Formula & Space group & Case & Theory & Remark & Result \\
\hline
ordered Sc$_{0.25}$Al$_{0.75}$N & Cm, No. 8 & - & r2SCAN & signs depend on the cell's orientation & piezoelectric stress coefficient e$_{11}$ -0.96 C/m²; piezoelectric stress coefficient e$_{12}$ 0.44 C/m²; piezoelectric stress coefficient e$_{13}$ 0.03 C/m²; piezoelectric stress coefficient e$_{15}$ -1.00 C/m²; piezoelectric stress coefficient e$_{24}$ 0.31 C/m²; piezoelectric stress coefficient e$_{26}$ 0.15 C/m² \\
Zn$_4$B$_6$O$_{13}$ & I-43m, No. 217 & substitutional carbon impurity at the oxygen site, Wyckoff site 2a, (x, y, z) = (0, 0, 0), atomic chemical potentials minimizing the defect formation energy & r²SCAN with HSE06 band edges & - & E$_{form}$ at the VBM (q = 0) 3.72 eV; E$_{form}$ at the VBM (q = -1) 6.28 eV; E$_{form}$ at the VBM (q = -2) 10.54 eV \\
TbRuSi & Pnma, No. 62 & - & r2SCAN & - & phonon energy at which the cumulative resistivity at 77 K reaches 50% of its total 13 meV \\
NaLiBe2As2 & P-3m1 & - & r2SCAN & - & incompressibility 49 GPa \\
Ti3MoC3 & Cmcm & (001) surface, 6.4 Å film & BEEF-vdW & doubtful: it includes the strain energy of another functional's geometry & surface energy 1.81 J m⁻² \\
ScAlN$_2$(010) [wurtzite (10-10)]/BiNbO$_4$(110), coincidence cell 3 & - & - & r²SCAN+rVV10 & - & work of separation (WoS) 2.13 J m⁻²; minimum atom–atom distance between film and substrate 2.11 Å; dipole-induced potential shift at the interface -2.03 eV \\
C14H22Cl4N2NiO10 & P-1 & - & r²SCAN+rVV10 & - & convex hull distance ΔE$_{hull}$ 217 meV atom⁻¹; atomization energy per atom 4.47 eV atom⁻¹; density 1.81 g cm⁻³ \\
NaSbO$_3$ (sodium metaantimonate) & C2/c, No. 15 & (100)-oriented surface & r2SCAN & - & surface energy 0.04 J m⁻² \\